Crystal  Theory  Remark  Result
Ni₃Al in which tin replaces 2 of 5 aluminum atoms  DFT (r2SCAN)  -  volume change vs. the unreacted elements -10.8 %; formation enthalpy -0.305 eV/atom; ΔE vs. competing phases 0.017 eV/atom
Ni3Al4 with Co on 5 of 24 Ni sites  DFT (r2SCAN)  -  volume change vs. the unreacted elements -5.40 %; formation enthalpy -0.623 eV/atom; ΔE vs. competing phases 0.0053 eV/atom
Cu₅Sn₄ co-doped with Ag (7 of 15 Cu sites) and Zn (6 of 12 Sn sites)  DFT (r2SCAN)  it fails the test of stability  volume change vs. the unreacted elements 1.03 %; formation enthalpy 0.0312 eV/atom; ΔE vs. competing phases 0.096 eV/atom
Pt2Ga3  DFT (r2SCAN)  -  volume change vs. the unreacted elements -7.18 %; formation enthalpy -310.0 kJ/mol; ΔE vs. competing phases 2.75 kJ/mol; E 128 GPa; bulk modulus of elasticity 152 GPa; modulus of rigidity 47 GPa